First-principles data

Crystal & Symmetry & Method & Result \\
\hline
FrHgCl$_2$ & I4mm & r2SCAN+rVV10 & energy above hull (E$_{hull}$) 55 meV/atom; crystal density 6.13 g/cm^3; heat of formation with spin-orbit effects included -1.439 eV atom⁻¹ \\
Lu$_2$MnO$_2$Se$_2$ & P$\bar{4}$m2 & r2SCAN meta-GGA & energy above hull (E$_{hull}$) 41 meV/atom; atomisation energy per atom 5.86 eV atom⁻¹; crystal density 7.75 g/cm^3 \\
C$_5$H$_6$N$_2$O$_3$ & P2$_1$/c & r2SCAN+rVV10 & energy above hull (E$_{hull}$) 264 meV/atom; atomisation energy per atom 4.80 eV atom⁻¹; crystal density 1.63 g/cm^3 \\
EuB$_2$Se$_4$ & I422 & r2SCAN meta-GGA & energy above hull (E$_{hull}$) 36 meV/atom; atomisation energy per atom 4.32 eV atom⁻¹; crystal density 5.25 g/cm^3 \\
Mg$_3$MnTe$_4$ & P$\bar{4}$m2 & r2SCAN+rVV10 & energy above hull (E$_{hull}$) 10 meV/atom; atomisation energy per atom 3.27 eV atom⁻¹; crystal density 4.04 g/cm^3; heat of formation with spin-orbit effects included -0.894 eV atom⁻¹ \\
CeNiNpO6 & P-31c & r2SCAN+U & energy above hull (E$_{hull}$) 54 meV/atom; crystal density 7.32 g/cm^3 \\
Tl$_2$InSn$_2$Cl$_7$ & Imm2 & r2SCAN+rVV10 & energy above hull (E$_{hull}$) 118 meV/atom; atomisation energy per atom 3.06 eV atom⁻¹; crystal density 4.18 g/cm^3; heat of formation with spin-orbit effects included -1.069 eV atom⁻¹ \\
C14H15NO & P-1 & r2SCAN+rVV10 & energy above hull (E$_{hull}$) 199 meV/atom; atomisation energy per atom 4.92 eV atom⁻¹; crystal density 1.33 g/cm^3 \\
TlBaNpCl$_6$ & P$\bar{3}$1c & r2SCAN+U & energy above hull (E$_{hull}$) 93 meV/atom; crystal density 4.02 g/cm^3 \\
BaGd$_2$CoO$_5$ & Immm & r2SCAN+U & energy above hull (E$_{hull}$) 0.0 meV/atom; crystal density 7.65 g/cm^3 \\
CeGdH$_2$Cl$_4$ & P$\bar{6}$m2 & r2SCAN+rVV10 & energy above hull (E$_{hull}$) 14 meV/atom; atomisation energy per atom 4.39 eV atom⁻¹; crystal density 4.36 g/cm^3 \\
TcI3Br & P21/m & r2SCAN+rVV10 & energy above hull (E$_{hull}$) 38 meV/atom; atomisation energy per atom 2.76 eV atom⁻¹; crystal density 5.55 g/cm^3; heat of formation with spin-orbit effects included -0.259 eV atom⁻¹ \\